DFT results

compound  symmetry  system  theory  result
diamond cubic silicon  Fd-3m  Zn-vacancy pair (ZnSi–VSi)  HSE06  magnetic moment (q = 0) 0 Bohr magnetons; magnetic moment (q = -1) 1 Bohr magnetons
monoclinic hafnium dioxide  -  Mg-N pair (MgHf–NO)  HSE06  magnetic moment (q = +2) 1 Bohr magnetons; magnetic moment (q = +1) 0 Bohr magnetons; magnetic moment (q = 0) 1 Bohr magnetons; magnetic moment (q = -3) 0 Bohr magnetons
4H-silicon carbide  P6_3mc  B-B pair (BSi–BSi)  HSE06  magnetic moment (q = 0) 0 Bohr magnetons; magnetic moment (q = -1) 1 Bohr magnetons; magnetic moment (q = -2) 0 Bohr magnetons
rutile stannic oxide  P4_2/mnm  Ta-H pair (Ta(Sn)–H(i))  HSE06  magnetic moment (q = +2) 0 Bohr magnetons